Simulation summary

At the r²SCAN with HSE06 band edges level, Si substituting for N in Ge3N4 in P31c (6c lattice site at (0.0, 0.68, 0.04) in reduced coordinates) shows a photoluminescence linewidth at room temperature for recombination of a valence-band hole with the defect in charge state -1 of 0.50 eV.

At the r2SCAN meta-GGA level, Tb4Co2C3 in P2/m (remark: metallic, and in good metals electrons carry most of the heat) shows a B/G of 2.05, a speed of sound (longitudinal) of 4.41 km s⁻¹, a transverse speed of sound of 2.40 km s⁻¹, a mean acoustic wave velocity of 2.67 km s⁻¹, a Debye temperature of 305 K and a minimum lattice thermal conductivity of 0.75 W m-1 K-1.

According to r2SCAN meta-GGA, Cu3AsS3 in C2/c has a main component V_zz of the EFG tensor at As of -17.3 ×10²¹ V/m², an asymmetry parameter of the electric field gradient at As of 0.10, an unsigned quadrupole coupling constant (QCC) of As of 130 MHz and a max. NQR freq. (As) of 65.1 MHz.

According to HSE06 + spin-orbit coupling, Cu2WTe4 in I-42m has a σ/τ (undoped, 600 K) of 0.00062 ×10¹⁸ per Ω m s and a σ/τ (undoped, 900 K) of 0.027 ×10¹⁸ per Ω m s.

At the r²SCAN+rVV10 level, Zn3AsBr3 in Pm shows a cell volume per atom of 26.6 Å³ per atom.

According to r2SCAN meta-GGA, Be on Al's site next to Be on Al's site in wurtzite AlN in P63mc (remark: the host may rearrange around Be_Al–Be_Al(+1)) has a metastable (0/+) donor level above the valence band of -0.02 eV.

According to MS-PBEl, CrRu3 in Pm-3m (using the CrCo3 cell parameters) has a total magnetic moment per atom of 0.00 μB/atom.

At the HSE06 hybrid DFT level, Cd2MnS3 in P63mc (+2% (11-20) biaxial strain) (remark: not the ground state) shows a minimum optical phonon frequency ω_min at the Γ point (imaginary modes negative) of 27.56 cm⁻¹.

According to HSE06 hybrid DFT, TlBa4SbO8 in Cmmm has a calculated min. direct gap of 3.74 eV, a calculated electronic band gap E_g with SOC included of 3.27 eV and a calculated smallest same-k valence-to-conduction gap with SOC of 3.73 eV.

At the r²SCAN+rVV10 shifted to the HSE06 gap level, Na3Sr3SbAs2 in P-62m shows a real part of the refractive index at 589 nm with the electric field perpendicular to c of 3.45 and an index of refraction for c-polarized light (589 nm) of 3.43.

According to r2SCAN meta-GGA, Mg5Bi in Cmmm has a DOS at the Fermi level (SOC included) of 0.40 per eV per atom.

At the r²SCAN with HSE06 band edges level, Sb substituting for Te in Ge(TeO3)2 in P21/c (in the growth environment that most promotes this defect) (remark: further charges may be stable) shows a formation energy (E_F = E_g/2) of 1.05 eV.

At the HSE06 hybrid DFT level, Al2(CN2)3 in R-3c shows a bulk modulus calculated with the HSE06 hybrid functional of 112 GPa, a shear modulus (HSE06) of 59 GPa and a Young's modulus calculated with HSE06 of 152 GPa.

According to r²SCAN+rVV10, CoGa(110) [Pm-3m] grown on InGaZnO4(11-20) [R3m] (remark: this method failed a lab check: work of separation) has a work of separation W_sep of 1.48 J/m^2.

At the r2SCAN meta-GGA level, Hf4Zr3N8 in C2/m shows a 5d orbital population per Hf atom (occupied states) of 2.2, an E_F-referenced center of mass of the occupied Hf 5d partial DOS of -4.77 eV, a 4d orbital population per Zr atom (occupied states) of 2.3, an E_F-referenced center of mass of the occupied Zr 4d partial DOS of -4.37 eV, a 2p orbital population per N atom (occupied states) of 4.1 and an E_F-referenced center of mass of the occupied N 2p partial DOS of -4.85 eV.

At the r2SCAN meta-GGA level, Cu3AsSe4 in I-42m (under +3.6% shear between [100] and [001]) shows a DOS within ~0.2 eV of E_F of 0.265 states/eV per atom, an E_strain of 3.079 meV per atom and a shear component of the stress tensor of 1.275 GPa.

According to r²SCAN with HSE06 band edges, In on Ge's site in Ge3Si13 in P1 (site 1a at 0.5 0.82 0.06) has a number of unpaired electrons in the 0 charge state of 1 and a number of unpaired electrons in the -1 charge state of 0.00.

At the r2SCAN meta-GGA level, NaYbS2 in R-3m shows an unsigned quadrupole coupling constant (QCC) of S of 2.91 MHz and a max. NQR freq. (S) of 1.46 MHz.

At the DFT (PBEsol) level, CoCuPd8 in Cmmm (pressurized to 9 GPa) shows a cell volume per atom of 13.4 Å³ per atom.

At the optB86b-vdW level, LiSrSb in Pnma shows a theoretical density of 4.45 g/cc and an E_hull (compound itself excluded from the hull) of -86 meV per atom.

According to HISS, Mn2Pd5Cu in I4/mmm has a DOS within ~0.4 eV of E_F of 0.317 states/eV per atom, a DOS spin polarization near E_F of -16.87 % and a largest single-site spin moment (m_max) of 4.567 μ_B.

At the r²SCAN+rVV10 level, Sr2La4P3O2 in I4/mmm shows an ε_2^inter(3 eV) of 8.2 and an ε_2^inter(5 eV) of 5.5.

At the GW (G₀W₀@HSE06) level, B4PAsSb2 in R3m shows a calculated electronic band gap of 1.27 eV.

At the r2SCAN meta-GGA level, CaRu2C2 in I4/mmm shows a g(E_F) of 0.34 per eV per atom.

According to r2SCAN meta-GGA, CeCoOs in Imma has an avg. Im ε_inter for λ from 800 to 2500 nm of 57.

At the r²SCAN+U level, CuNiPdO4 in Imma shows a mean Bader basin volume V_Bader of Cu of 11.5 Å^3, a mean Bader basin volume V_Bader of Ni of 8.4 Å^3, a mean Bader basin volume V_Bader of Pd of 10.7 Å^3 and a mean Bader basin volume V_Bader of O of 11.1 Å^3.

At the r²SCAN+U level, Ca2CoNbO6 in P21/c (at 300 K) shows a κ_L along a of 8.1 W m-1 K-1, a lattice thermal conductivity along the b axis of 7.6 W m-1 K-1 and a lattice thermal conductivity along the c axis of 8.0 W m-1 K-1.

According to HSE06 hybrid DFT, O on Br's site in LaSbS2Br2 in P21/c (site 4e at 0.34 0.18 0.66) has a (-/+) transition level above the valence band of 0.65 eV and a (-/+) transition level below the conduction band of 2.34 eV.

According to r2SCAN meta-GGA, Sr3Er2Ru12O36 in R-3m has a shear modulus of 47 GPa and an elastic modulus (E) of 124 GPa.

According to r2SCAN meta-GGA, Sr2Bi2O2S3 in C2/m has a minimum optical phonon frequency ω_min at the Γ point (imaginary modes negative) of 50.58 cm⁻¹, an average ε_∞ of 7.031 and a long-wavelength refractive index n_∞ averaged over polarisation directions of 2.652.

According to r²SCAN+rVV10, C6H3N5 in P21/c has a hull distance of 381 meV per atom, an atomization energy per atom of 5.27 eV per atom and a theoretical density of 1.58 g/cc.

At the PET-MAD-S 1.6 (machine-learned potential) level, ZrPdSn in F-43m (+1% (111) biaxial strain) (remark: without LO-TO splitting) shows a highest Γ-point phonon frequency of 200 cm⁻¹.